{"compound": "SrMgAu2Al", "space_group": "I-4m2, No. 119", "method": "DFT (r2SCAN)", "bulk elastic modulus [GPa]": 67}